Q: What does Boltzmann equation in r²SCAN+rVV10, with Se's mass set to 127.6 give for Cu2HgSSe3Si [Cm] (temperature: 300, mass of: Se, mass: 127.6)?
A: The Tr(κ_ph)/3 at T = 300 K from the phonon Boltzmann equation at the r2SCAN level, with one atomic species assigned a different mass is 1.33 W/(m K), the phonon thermal conductivity κ_ph in the highest-κ direction at 300 K, from the Boltzmann equation with r2SCAN and a modified mass for one element is 1.49 W/(m K), the κ_lat along the lowest-conductivity axis (T = 300 K, BTE, r²SCAN, mass of one atomic species changed) is 1.05 W/(m K), the κ_L,max/κ_L,min at 300 K (r²SCAN, BTE, mass of one element modified) is 1.42, the mean phonon thermal conductivity of the isotopically pure crystal at 300 K from the Boltzmann transport equation in r2SCAN, with the mass of one element altered is 1.34 W/(m K) and the average phonon linewidth-to-frequency ratio at 300 K from the r2SCAN Boltzmann transport equation with the mass of one element modified is 3.60 %.